Task: estimate the r²SCAN+rVV10 result for triclinic C15H11N5O (space group P-1).
Answer: unit cell volume 609.3 Å³ and number of formula units Z 2

Task: estimate the MS2 result for Te (space group Pm-3m).
Answer: unit cell volume 30.76 Å³ and number of atoms in the cell 1

Task: estimate the DFT (r2SCAN) result for SrSnSe2 (space group Cm).
Answer: unit cell volume (8 atoms) 239.8 Å³ and volume per atom 29.97 Å³

Task: estimate the DFT (r2SCAN) result for triclinic Ge3Se5O (space group P1).
Answer: unit cell volume (9 atoms) 229.8 Å³ and volume per atom 25.53 Å³

Q: What does DFT (r2SCAN) give for tetragonal Sr2CaGa (space group I-4)?
A: The unit cell volume (32 atoms) is 1226 Å³.

Q: What does DFT-PBEsol give for tetragonal VMoFe2 (space group P4/mmm)?
A: The unit cell volume (Z = 1) is 48.08 Å³.

Task: estimate the AM05 result for cubic europium(II,III) sulfide (Eu3S4) (space group I-43d).
Answer: unit cell volume 596.4 Å³ and number of formula units Z 4

Q: What does PET-OMat-S (machine-learned potential) give for tetragonal CuBiOTe (space group P4/nmm)?
A: The unit cell volume is 159.8 Å³, the number of formula units Z is 2 and the volume per atom is 19.97 Å³.